First-principles data

BiAgCs₂Br₆ double perovskite / PBEsol / unit cell volume (40 atoms) 1400 Å³
trigonal MoTa₄C₄ [P3m1, No. 156] / r2SCAN / unit cell volume 106.3 Å³ / number of formula units Z 1
tetragonal Zn₃CaO₄ [I-42m, No. 121] / PET-OMat-S+D3(BJ) (machine-learned potential) / cell volume V (Z = 2) 211.7 Å³
tetragonal Cu₂SeS [P-4m2, No. 115] / r2SCAN / volume of the conventional unit cell 74.44 Å³ / number of atoms in the cell 4
AgAlSe2 [Ibam] / r2SCAN / unit-cell volume (16 atoms) 394.8 Å³
InBNSb [R3m] / PBEsol / cell volume V (hexagonal axes) 205.6 Å³ / number of atoms in the cell 12
monoclinic Pb₃O₄ [P2₁/c, No. 14] / rVV10 / volume of the unit cell (Z = 2) 266.5 Å³
orthorhombic SnSi₃O₈ [Cmmm, No. 65] / PET-OMat-S (machine-learned potential) / unit cell volume 218.6 Å³ / number of formula units Z 2
orthorhombic Ni₂Nb₂GeSi [Pmc2₁, No. 26] / PET-OMat-S (machine-learned potential) / unit cell volume 168.4 Å³ / number of formula units Z 2
La2SSe2 [P-6m2] / LDA / conventional cell volume 165.0 Å³ / number of formula units Z 1 / volume per atom 33.00 Å³
tetragonal CdNaKTe₂ [I-4m2, No. 119] / LDA / unit cell volume (10 atoms) 305.9 Å³ / volume per atom 30.59 Å³
tetragonal Ag₂Lu [I4/mmm, No. 139] / PBE / unit cell volume (Z = 2) 124.2 Å³ / volume per atom 20.70 Å³
Mn2HF3 [P42/m] / r2SCAN+U / volume of the unit cell 295.9 Å³ / number of formula units Z 4
trigonal K₂RbI₃ [P-3m1, No. 164] / PET-OMat-S (machine-learned potential) / unit-cell volume 290.4 Å³ / number of formula units Z 1 / volume per atom 48.39 Å³
SbH3 [Ama2] / HSE06+D3(BJ) / cell volume (Z = 4) 262.6 Å³
tetragonal Ca₂GeSiN₄ [I-4, No. 82] / PET-OMAD-S+D3(BJ) (machine-learned potential) / unit-cell volume 193.3 Å³ / number of formula units Z 2
LiPF6 [R-3] / LDA / volume of the conventional unit cell (hexagonal axes, 24 atoms) 236.8 Å³
tetragonal AuBaSiGe₂ [I4mm, No. 107] / PBEsol / cell volume V (10 atoms) 212.4 Å³ / volume per atom 21.24 Å³
orthorhombic BPS₄ [I222, No. 23] / vdW-DF-C09 / conventional cell volume 248.1 Å³ / number of formula units Z 2
hexagonal HgCdO₂ [P6₃/mmc, No. 194] / HSE06 / unit cell volume (8 atoms) 133.0 Å³
tetragonal Mn2Sb [P4/nmm] / RPBE / conventional cell volume 105.3 Å³ / number of formula units Z 2
CsCl-type TiRu / MACE-MPA-0 (machine-learned potential) / unit cell volume 29.13 Å³ / number of atoms in the cell 2
ScGaS3 [Cmc21] / r2SCAN+rVV10 / unit-cell volume 434.4 Å³ / number of formula units Z 4
orthorhombic TiHfS₄ [P2₁2₁2, No. 18] / PBE / cell volume V 250.3 Å³ / number of atoms in the cell 12
K3S2O [P3] / LDA / unit-cell volume (12 atoms) 288.6 Å³
monoclinic ZnMg₃SSeTe₂ [Pm, No. 6] / PET-OMat-S (machine-learned potential) / unit cell volume 227.6 Å³ / number of formula units Z 1
tetragonal Al₄Pt₁₅Np [P4/m, No. 83] / r2SCAN / unit cell volume (Z = 1) 307.4 Å³
In5AlN4As2 [Cm] / PBEsol / cell volume V (24 atoms) 436.8 Å³ / volume per atom 18.20 Å³
triclinic Ga₃Mg₈ [P-1, No. 2] / r2SCAN / unit-cell volume 444.0 Å³ / number of formula units Z 2 / volume per atom 20.18 Å³
orthorhombic Ni₂Y₂O₅ [Pmc2₁, No. 26] / r2SCAN+U / unit cell volume 811.4 Å³ / number of formula units Z 8 / volume per atom 11.27 Å³
orthorhombic GaAlZn₂Ca [F222, No. 22] / r2SCAN / volume of the conventional unit cell (Z = 4) 375.5 Å³
rhombohedral MnNiTe₆ [R-3, No. 148] / r2SCAN / cell volume V (hexagonal axes, 24 atoms) 615.4 Å³